Computed values

| compound | symmetry | system | theory | remark | ΔEf [eV atom⁻¹] | expt. |
|---|---|---|---|---|---|---|
| double perovskite Ba2GdNbO6 | I4/m | - | r²SCAN | - | -3.35 | - |
| NaLaSiSe4 | Ama2 | - | r²SCAN | - | -1.41 | - |
| MgSiTe5 | I-4 | - | r2SCAN+rVV10 | - | -0.30 | - |
| PbGeO2 | P4/nmm | - | SevenNet-l3i5 (machine-learned potential) | doubtful: it includes the strain energy of another functional's geometry | -1.04 | - |
| LiCaGaF6 | P-31c | - | PBE | - | -3.16 | - |
| CeMo2Si2C | P4/mmm | - | r²SCAN | - | -0.54 | - |
| Ti2Be17 | R-3m | - | r²SCAN | - | -0.21 | - |
| RbNiO2 | C2/m | - | r2SCAN+rVV10 | - | -1.34 | - |
| ordered Na0.75Li0.25Cl | Pm-3m | - | PBEsol | - | -1.82 | - |
| hexagonal ReB2 | P63/mmc | - | PET-OMAD-S (machine-learned potential) | - | -0.46 | - |
| BaCrS3 | P6_3/mmc | - | r²SCAN | - | -1.44 | - |
| MoSiC2 | P-4m2 | - | r²SCAN | - | 0.37 | - |
| AcPd3H | Pm-3m | - | r²SCAN | - | -0.52 | - |
| Hf4N3Cl2 | R3m | - | r2SCAN+rVV10 | - | -1.83 | - |
| RbPd2HgTl | I-4m2 | - | r²SCAN | - | -0.13 | - |
| Li3NbTe3S | R3m | - | PBE | - | -0.81 | - |
| Li2CuBN2 | C2/m | - | r2SCAN+rVV10 | - | -0.63 | - |
| NbVMo | I4mm | - | SevenNet-l3i5 (machine-learned potential) | - | -0.08 | - |
| ScMgCu4 | F-43m | - | PBE | - | -0.24 | - |
| PtSe | R-3 | - | r²SCAN | - | -0.12 | - |
| Ba3SnN | P6_3/mmc | - | r2SCAN+rVV10 | - | -0.78 | - |
| LiHg2InTe4 | I-42m | - | r2SCAN+rVV10 | - | -0.45 | - |
| Rb2Cr3S4 | Cm | - | r²SCAN | - | -1.08 | - |
| Cs2BaCdF6 | Fm-3m | spin-restricted | r²SCAN | - | -3.15 | - |
| PtCuAl2 | P4/mmm | - | PET-OMat-S (machine-learned potential) | - | -0.60 | - |
| TlAgW2O8 | P-1 | - | r²SCAN | - | -1.72 | - |
| C15 CaPt2 | - | - | SevenNet-0 (machine-learned potential) | - | -0.94 | - |
| Tl3CdF5 | P4/nmm | - | r2SCAN+rVV10 | - | -2.08 | - |
| Rb2AsP2 | Fmmm | - | r²SCAN | - | -0.55 | - |
| TaTe4 | P4/mcc | - | RPBE | - | -0.23 | - |
| V5Si3 | P6_3/mcm | - | r²SCAN | - | -0.56 | V5Si3 (I4/mcm): formation enthalpy = -393 kJ/mol (298 K) |
| Li2Mn2GaTe5 | P21 | - | r²SCAN | - | -0.65 | - |